According to r²SCAN, ScTi2Zn9 (space group R-3m) has a magnitude of the Ti quadrupole coupling constant of 3.98 MHz and a highest-frequency Ti NQR line of 0.853 MHz. According to r²SCAN, La5Ru3Zn2 (space group I2_13, cubic) has a volume-normalized absorption cross section of a small nanosphere in water (400–700 nm) of 12 μm²/μm³ and a volume-normalized absorption cross section of a small nanosphere in water (700–1350 nm) of 3.7 μm²/μm³.